First-principles data

We ran vdW-DF3-opt1 on the AlIr2ZrCa (100) surface (I-4m2) (film thickness 4.2 Å) (remark: doubtful: it includes the strain energy of another functional's geometry) and found that its surface formation energy is 1.52 J/m².
We ran HSE06 on the (001) surface of YNiAl3 (Pnma) (5.3 Å film) (remark: doubtful: it includes the strain energy of another functional's geometry) and found that its surface formation energy is 1.74 J/m².
When the RbCsBr2F2 (100) surface (I4mm) (film thickness 10.4 Å) is calculated with MS1 (remark: doubtful: it includes the strain energy of another functional's geometry), the surface formation energy is 0.19 J/m².
When the AgPt2 (001) surface (P21/m) (film thickness 8.3 Å) is calculated with mBEEF (remark: doubtful: it includes the strain energy of another functional's geometry), the surface formation energy is 1.30 J/m².
When the GaCuZr (11-20) surface (P-6m2) (film thickness 8.3 Å) is calculated with HSE06 (remark: doubtful: it includes the strain energy of another functional's geometry), the surface formation energy is 2.00 J/m².
When the SiC (0001) surface (P3m1) is calculated with r2SCAN (remark: may be polar), the surface formation energy is 2.71 J/m². In the lab, SiC (phase not stated) shows a mean surface energy of 2.8 J/m² (ceramic).
When the (011) surface of FeTa2S6 (Cm) (no spin) is calculated with r2SCAN (remark: may be polar), the surface formation energy is 0.60 J/m².
When the SnIn2TeO8 (010) surface (Cmmm) (film thickness 3.5 Å) is calculated with PBEsol, the surface formation energy is 0.73 J/m².
We ran r²SCAN+rVV10 on the HgCuTeBr (210) surface (Pmma) (remark: perhaps lowered by a distortion) and found that its surface formation energy is 0.34 J/m².
We ran PBEsol on the (0001) surface of AcVGe3 (P63/mmc) and found that its surface formation energy is 1.33 J/m².
We ran r²SCAN+rVV10 on the (011) surface of LiAlC (Pnma) and found that its surface formation energy is 1.24 J/m².
We ran r2SCAN on the Ga2MgSiN4 (101) surface (I-42m) (terminated by a half layer of Mg, with N beneath) and found that its surface formation energy is 2.64 J/m².
We ran r2SCAN on the Mn2Ca2As2O (11-1) surface (C2/m) and found that its surface formation energy is 0.96 J/m².
When the (321) surface of Sc4NiRh (I422) is calculated with r2SCAN, the surface formation energy is 1.40 J/m².
When the Nb2Cr3Fe3Li4O16 (100) surface (Cm) is calculated with r²SCAN+U, the surface formation energy is 0.88 J/m².
We ran r2SCAN on the quartz-type GeO2 (0001) surface and found that its surface formation energy is 0.84 J/m².
When the Pd8MnV2 (001) surface (C2/m) (film thickness 11.7 Å) is calculated with LDA (remark: doubtful: it includes the strain energy of another functional's geometry), the surface formation energy is 2.56 J/m².
We ran r2SCAN on the MnCu2SrN2 (103) surface (P4/nmm) and found that its surface formation energy is 1.04 J/m².
When the CuNbSi (001) surface (P4/nmm) is calculated with r2SCAN, the surface formation energy is 2.17 J/m².
When the Ni3Fe2Mn (010) surface (Amm2) (film thickness 3.4 Å) is calculated with PET-OMat-S (machine-learned potential), the surface formation energy is 2.21 J/m².
When the Y2SSe2 (010) surface (Immm) (film thickness 8.4 Å) is calculated with WC (remark: doubtful: it includes the strain energy of another functional's geometry), the surface formation energy is 0.47 J/m².
We ran r²SCAN+rVV10 on the InZn2AgSe4 (103) surface (I-4) and found that its surface formation energy is 0.58 J/m².
We ran r2SCAN on the BeS2 (100) surface (Pa-3) and found that its surface formation energy is 0.19 J/m².
We ran r2SCAN on the GaPtTi2 (112) surface (I4/mmm) and found that its surface formation energy is 1.72 J/m².